First-principles data

SevenNet-l3i5 (machine-learned potential) run on ordered MnAlSi₀.₅Ge₀.₅ [#74] finished: unit-cell volume = 346.9 Å³, number of atoms in the cell = 24
PBE+D3(BJ) run on Sn₂PtS₆ [#164] finished: unit-cell volume (9 atoms) = 187.1 Å³
r2SCAN+rVV10 run on Cs₁₀Fe₂O₃Te₅ [#164] finished: unit-cell volume = 878.6 Å³, number of formula units Z = 1
PBE run on Ga2NP [P-4m2] finished: unit-cell volume (4 atoms) = 65.00 Å³
PBEsol run on alpha-quartz GeO2 [P3221] finished: unit-cell volume (Z = 3) = 122.6 Å³
PBE run on ordered InP₀.₅As₀.₂₅Sb₀.₂₅ [#115] finished: unit-cell volume = 234.8 Å³, number of atoms in the cell = 8
SevenNet-0 (machine-learned potential) run on CePtNi₃Pd [#74] finished: unit-cell volume = 371.5 Å³, number of atoms in the cell = 24
r²SCAN run on K₅Au₄Se₈Br [#83] finished: unit-cell volume (Z = 1) = 516.8 Å³
r2SCAN+D3(BJ) run on ScB5N6 [P-62m] finished: unit-cell volume (12 atoms) = 113.5 Å³, volume per atom = 9.462 Å³
r2SCAN+U run on Na₄Mn₁₁O₂₄ [#12] finished: unit-cell volume (Z = 2) = 958.6 Å³
r²SCAN run on Ta₃WS₈ [#65] finished: unit-cell volume = 475.2 Å³, number of formula units Z = 2, volume per atom = 19.80 Å³
r²SCAN run on Ba₂ThP₂N₆ [#166] finished: unit-cell volume (hexagonal axes, 33 atoms) = 560.7 Å³, volume per atom = 16.99 Å³
r2SCAN+rVV10 run on Cs₂HgTe [#225] finished: unit-cell volume = 694.2 Å³, number of formula units Z = 4
r²SCAN run on Ge3Si7 [Imm2] finished: unit-cell volume = 417.2 Å³, number of formula units Z = 2
r²SCAN run on La₃Ag₃Si₂Ge [#189] finished: unit-cell volume = 208.8 Å³, number of formula units Z = 1, volume per atom = 23.19 Å³
AM05 run on Zn5S2Se2Te [I-4m2] finished: unit-cell volume = 456.0 Å³, number of formula units Z = 2, volume per atom = 22.80 Å³